DFT results

| compound | symmetry | theory | result |
|---|---|---|---|
| Ca2PtAu | P4/mmm, no. 123 | PET-OMat-S (machine-learned potential) | single-crystal elastic constant C44 27.93 GPa; Poisson's ratio ν_H in the Hill approximation 0.323; longitudinal sound velocity v_l (polycrystalline) 3.216 km/s; S-wave velocity of the polycrystalline material 1.646 km/s; Debye temperature from elastic constants 193.5 K |
| Mg2NiAuN | P4/mmm, no. 123 | r2SCAN | maximum ρλ over the transport axes 42.5 ×10⁻¹⁶ Ω m² |
| BaZnAsF | P4/nmm | r2SCAN | barium phonon band centre 99 1/cm; zinc phonon band centre 123 1/cm; arsenic phonon band centre 145 1/cm; fluorine phonon band centre 230 1/cm |
| YHSe | P-6m2 | r2SCAN+rVV10 | max. AOFM for longitudinal acoustic waves 5.60 10⁻¹⁵ s³/kg; largest Brillouin scattering figure of merit n⁷p²/ρv 537 10⁻⁹ m² s/kg; dn_avg/dP 5.02 10⁻³ per GPa; largest stress-optical coefficient 10.71 per TPa |